* Zr2AuC (space group Cmcm): r2SCAN meta-GGA DOS(E_F) 0.61 per eV per atom
* anti-bixbyite Mg3P2, P interstitial, at the chemical potential limit most favorable to the defect: r2SCAN with HSE06 band edges (remark: further charges may be stable) E_form (E_F at midgap) 1.71 eV
* LiIn3As2Se2 (space group #115): r2SCAN+rVV10 m* of holes parallel to the (001) plane 0.47 m₀, c-axis hole mass m_h,c 1.0 m₀
* Fe2Ru4GaAl (space group #123): r2SCAN meta-GGA occupation n_3d per Fe atom 6.4, occupied Fe 3d band centre relative to E_F -3.63 eV, occupation n_4d per Ru atom 7.5, occupied Ru 4d band centre relative to E_F -2.55 eV, occupation n_4s per Ga atom 1.1, occupied Ga 4s band centre relative to E_F -7.40 eV
* C28H20Br2HgN8O2 (space group #2), H vacancy, 2i site at (0.21, 0.16, 0.21): r2SCAN+rVV10 with HSE06 band edges no. of unpaired e⁻ (charge +1) 0.00, no. of unpaired e⁻ (charge 0) 1, no. of unpaired e⁻ (charge -1) 0.00
* Cu2O3 (space group R-3c): r2SCAN meta-GGA E_form -0.56 eV atom⁻¹
* Y6Se3S2 (space group #12): r2SCAN meta-GGA occupation n_4d per Y atom 2.2, occupation n_4p per Se atom 4.6, occupied Se 4p band centre relative to E_F -5.04 eV, occupation n_3p per S atom 4.6, occupied S 3p band centre relative to E_F -5.62 eV
* Fm-3m Co2FeGa(110) on Pnma MoO3(100): r2SCAN+rVV10 with HSE06 band edges (remark: this method failed a lab check: a barrier's change between two metals on one substrate) n-type Schottky barrier height 0.232 eV, p-type Schottky barrier height 2.97 eV
* CuMn2(PO4)3 (space group #2): r2SCAN+U elastic stiffness constant C45 3.7 GPa, elastic stiffness constant C46 9.4 GPa, elastic stiffness constant C56 11.4 GPa
* Cd2Sn2AsP3 (space group #5), self-trapped hole (STH): r2SCAN+rVV10 (remark: no self-trapped carrier was found) trapping energy E_trap 0.00 eV
* Zr8AgAuIn2 (space group #12): HSE06 hybrid DFT calculated E_g 0.00 eV
* CdBeS2 (space group #122): HSE06 hybrid DFT calculated minimum direct band gap 3.57 eV, bandgap calculated with spin–orbit coupling (SOC) 3.56 eV
* petedunnite (CaZnSi2O6) (space group C2/c), Co on Zn's site: r2SCAN with HSE06 band edges (remark: further charges may be stable) donor level (0/+) above E_v 2.02 eV, donor ionization energy (0/+) 4.15 eV, acceptor ionization energy (−/0) 5.40 eV, acceptor level (−/0) below E_c 0.78 eV
* Ba5Mg4Au4 (space group #2), Mg-site Ca, 1/8 substitution: DFT (PBEsol) cell parameter a 4.720 angstrom, b 9.404 angstrom, lattice parameter c 9.401 angstrom, doped-site bond distance d_avg, averaged over the 8 nearest neighbours 3.192 angstrom, atomic volume change ΔΩ/Ω_0 2.165 %
* Mg2Pd5As (space group #55): r2SCAN meta-GGA L* (CIELAB colour) 82, CIELAB a* -3, CIE b* 4, C* 5
* Ag2Al2Te3S (space group #5): r2SCAN+rVV10 and r2SCAN (remark: signs depend on the cell's orientation) piezo constant e34 0.13 C m⁻², piezo constant e36 0.10 C m⁻²
* GaAl3N4 (space group #215), Ga-site Nd, at the chemical potential limit most favorable to the defect: r2SCAN with HSE06 band edges defect formation energy at the valence band maximum (q = +1) 2.14 eV, defect formation energy at the valence band maximum (q = 0) 3.00 eV
* Ta3Nb2Mo (space group #11): r2SCAN meta-GGA mean atomic volume 17.6 A^3/atom
* β-NiB4O7, 600 K: r2SCAN+U single-grain lattice thermal conductivity κ_l (a axis, 100 nm grain) 9.3 W/m·K, κ_L ∥ b (within one 100 nm grain) 9.5 W/m·K, intragrain lattice thermal conductivity along c for a grain size of 100 nm 11 W/m·K
* Cs6AuH5 (space group C2/m): r2SCAN+SOC valence-band spin-splitting energy 0.00 meV, linear-in-k valence-band spin-splitting parameter 0.00 eV Å, spin splitting Δ_CB 0.00 meV, conduction-band spin-splitting constant α 0.00 eV Å
* Ge2TeSe6 (space group C2/m), +1.6% biaxial strain in the (010) plane, other dimensions held: HSE06 hybrid DFT density of electronic states g(E) within roughly 0.2 eV on either side of the Fermi level 0.057 states/eV per atom
* triclinic Mg2V2O7(001) on top of cubic K2O(111): r2SCAN+rVV10 with HSE06 band edges valence band lineup (Mg2V2O7 measured from K2O) -2.92 eV, conduction band lineup (Mg2V2O7 measured from K2O) -1.92 eV
* W3MoTe8 (space group #187): r2SCAN and r2SCAN+rVV10 high-frequency dielectric constant ε_∞ 14.7, phonon contribution to the static permittivity 0.79, refractive index n 3.83, Δn 1.345, reflectance R (hν < E_g) 0.344, α_el 60.4 Å³ per formula unit
* Cs2SrPb2Se4 (space group #12): optPBE-vdW hole conductivity effective mass (directional harmonic mean) 1.190 m₀